With G0W0 from r2SCAN, we obtain for Tl3(BH4)Br2 in P3m1 a calculated difference between the direct and fundamental G0W0 band gaps without excitonic effects of 0.04 eV.

With G0W0 from r2SCAN, we obtain for monoclinic ZnBe(SeCN)₄ in P2₁, #4 a calculated difference between the direct and fundamental G0W0 band gaps without excitonic effects of 0.07 eV.

With G0W0 from r2SCAN, we obtain for Ba2AsBr in R-3m a calculated difference between the direct and fundamental G0W0 band gaps without excitonic effects of 0.00 eV.

With G0W0 from r2SCAN, we obtain for rocksalt strontia a calculated difference between the direct and fundamental G0W0 band gaps without excitonic effects of 0.13 eV.